{"compound": "ordered CdTe0.5Se0.5", "space_group": "Cm", "method": "DFT (LDA)", "energy of mixing from CdSe and CdTe in the P63mc structure [meV/atom]": 14.35}